Computed values

HSE03 gives Sc$_3$AsS$_2$ (C2/m) a unit cell volume (12 atoms) of 221.8 Å³.